| formula | space group | theory | resistivity at 300 K [μΩ cm] |
|---|---|---|---|
| TaTiW₆ | Cmmm | PBEsol | 4.9 |
| Ti₂SbP | P6₃/mmc | r2SCAN | 31.0 |
| EuCuSb | P6₃/mmc | PBEsol | 34.0 |
| ScTi₂N₃ | Immm | r2SCAN | 19.1 |